r2SCAN+rVV10 shifted to the HSE06 gap run on Mo3Se2S4 (P3m1) finished: ordinary refractive index at 589 nm = 4.87, real part of the refractive index for E ∥ c at 589 nm = 3.20
r2SCAN+U shifted to the HSE06 gap run on NiMgGe2O6 (C2/c) finished: refractive index (589 nm, 8° from c) = 1.78, real part of the refractive index for E ∥ b at 589 nm = 1.81, index of refraction at 589 nm approximately perpendicular to the bc-plane = 1.82